Computed values

wurtzite-kesterite ZnCu$_2$SiS$_4$; DFT (r2SCAN); formation energy relative to the convex hull 0.0 meV per atom; cohesive energy 3.90 eV atom⁻¹; density 4.04 g/cm^3; vs observed: ZnCu2SiS4 (orthorhombic, Pmn21): density 3.964 g/cm³ (calculated from X-ray cell)
Ag$_5$LiF$_6$ [#12]; DFT (r2SCAN); formation energy relative to the convex hull 28 meV per atom; cohesive energy 3.23 eV atom⁻¹; density 6.88 g/cm^3
HgAc$_2$F$_8$ [#12]; DFT (r2SCAN); formation energy relative to the convex hull 37 meV per atom; cohesive energy 5.05 eV atom⁻¹; density 8.33 g/cm^3; E$_{form}$ (SOC) -3.721 eV atom⁻¹
V$_3$O$_5$F [#6]; r²SCAN+U; formation energy relative to the convex hull 18 meV per atom; density 4.56 g/cm^3
YPo [#225]; r²SCAN+rVV10 (remark: One compound that might be among its lowest competing phases, Y8Po3 (structure by analogy, space group C2/m, with 44 atoms in its primitive cell), went uncalculated, so the energy above the hull may be too low); formation energy relative to the convex hull 79 meV per atom
HfK$_2$Br$_5$Cl [#107]; r²SCAN+rVV10; formation energy relative to the convex hull 18 meV per atom; cohesive energy 3.81 eV atom⁻¹; density 4.10 g/cm^3; E$_{form}$ (SOC) -1.889 eV atom⁻¹
C$_{12}$H$_{14}$N$_4$O$_4$ [#43]; r²SCAN+rVV10; formation energy relative to the convex hull 210 meV per atom; cohesive energy 4.87 eV atom⁻¹; density 1.53 g/cm^3
Au$_3$Cs$_6$H$_2$Br [#12]; r²SCAN+rVV10; formation energy relative to the convex hull 82 meV per atom; cohesive energy 2.38 eV atom⁻¹; density 4.94 g/cm^3; E$_{form}$ (SOC) -0.490 eV atom⁻¹
ZnLiNa$_3$TeO$_6$ [#5]; DFT (r2SCAN); formation energy relative to the convex hull 0.0 meV per atom; cohesive energy 3.88 eV atom⁻¹; density 4.65 g/cm^3; E$_{form}$ (SOC) -1.746 eV atom⁻¹
TiC2N6H12F6 [C2/m]; r²SCAN+rVV10; formation energy relative to the convex hull 2 meV per atom; cohesive energy 4.29 eV atom⁻¹; density 1.86 g/cm^3
Ba$_3$Na$_3$AsP$_2$ [#189]; r²SCAN+rVV10; formation energy relative to the convex hull 0.0 meV per atom; cohesive energy 3.27 eV atom⁻¹; density 3.99 g/cm^3
Cu$_2$CaO$_3$ [#59]; DFT (r2SCAN); formation energy relative to the convex hull 36 meV per atom; cohesive energy 4.63 eV atom⁻¹; density 4.89 g/cm^3
Y$_2$NI$_3$ [#12]; r²SCAN+rVV10; formation energy relative to the convex hull 45 meV per atom; cohesive energy 4.69 eV atom⁻¹; density 5.16 g/cm^3; E$_{form}$ (SOC) -1.703 eV atom⁻¹
Rb2MnS2 [Ibam]; r²SCAN+rVV10; formation energy relative to the convex hull 0.0 meV per atom; cohesive energy 3.59 eV atom⁻¹; density 3.36 g/cm^3
BeRbBr$_3$ [#12]; r²SCAN+rVV10; formation energy relative to the convex hull 0.0 meV per atom; cohesive energy 3.37 eV atom⁻¹; density 3.77 g/cm^3
Rb2ReO2F4 [C2/m]; DFT (r2SCAN); formation energy relative to the convex hull 35 meV per atom; cohesive energy 4.54 eV atom⁻¹; density 5.19 g/cm^3; E$_{form}$ (SOC) -2.511 eV atom⁻¹
half-Heusler TiRhSb [F-43m]; DFT (r2SCAN); formation energy relative to the convex hull 0.0 meV per atom; cohesive energy 5.16 eV atom⁻¹; density 7.96 g/cm^3; E$_{form}$ (SOC) -0.937 eV atom⁻¹
C$_6$H$_6$N$_2$O$_2$ [#14]; r²SCAN+rVV10; formation energy relative to the convex hull 198 meV per atom; cohesive energy 5.03 eV atom⁻¹; density 1.61 g/cm^3
Cu$_9$O$_{20}$P$_4$H$_2$ [#2]; r²SCAN+U; formation energy relative to the convex hull 0.0 meV per atom; density 4.49 g/cm^3
CeTl$_2$LiBr$_6$ [#14]; r²SCAN+U; formation energy relative to the convex hull 32 meV per atom; density 5.23 g/cm^3
MnBa$_2$Br$_6$ [#14]; r²SCAN+U+rVV10; formation energy relative to the convex hull 5 meV per atom; density 4.66 g/cm^3
ZrMgBi$_2$O$_6$ [#146]; DFT (r2SCAN); formation energy relative to the convex hull 48 meV per atom; cohesive energy 5.21 eV atom⁻¹; density 7.63 g/cm^3; E$_{form}$ (SOC) -2.219 eV atom⁻¹
Au$_2$P$_7$ [#12]; DFT (r2SCAN); formation energy relative to the convex hull 18 meV per atom; cohesive energy 3.47 eV atom⁻¹; density 5.74 g/cm^3; E$_{form}$ (SOC) -0.082 eV atom⁻¹
Cs4AuI3 [Cmmm]; r²SCAN+rVV10; formation energy relative to the convex hull 66 meV per atom; cohesive energy 2.78 eV atom⁻¹; density 4.27 g/cm^3; E$_{form}$ (SOC) -1.340 eV atom⁻¹
ε-Tm$_2$S$_3$; DFT (r2SCAN) (remark: 4f levels left out); formation energy relative to the convex hull 14 meV per atom; density 5.98 g/cm^3; vs observed: Tm2S3 (novel type): density 6.06 g/cm³ (after shock compression)
Cs2TiI2Br4 [I4/mmm]; r²SCAN+rVV10; formation energy relative to the convex hull 6 meV per atom; cohesive energy 3.31 eV atom⁻¹; density 4.52 g/cm^3; E$_{form}$ (SOC) -1.608 eV atom⁻¹
CrLa$_3$N$_5$ [#140]; DFT (r2SCAN); formation energy relative to the convex hull 0.0 meV per atom; cohesive energy 5.76 eV atom⁻¹; density 6.74 g/cm^3
TiMnSr$_2$O$_6$ [#225]; r²SCAN+U; formation energy relative to the convex hull 0.0 meV per atom; density 5.44 g/cm^3
DyRbS$_2$ [#166]; r²SCAN+rVV10 (remark: 4f levels left out); formation energy relative to the convex hull 0.0 meV per atom; density 4.83 g/cm^3
LaC$_2$BrO$_6$ [#15]; DFT (r2SCAN); formation energy relative to the convex hull 63 meV per atom; cohesive energy 5.61 eV atom⁻¹; density 3.84 g/cm^3
Nb$_2$PSe$_{10}$ [#18]; r²SCAN+rVV10; formation energy relative to the convex hull 0.0 meV per atom; cohesive energy 3.91 eV atom⁻¹; density 4.52 g/cm^3
PdK$_2$H$_4$ [#139]; DFT (r2SCAN); formation energy relative to the convex hull 0.0 meV per atom; cohesive energy 2.52 eV atom⁻¹; density 2.42 g/cm^3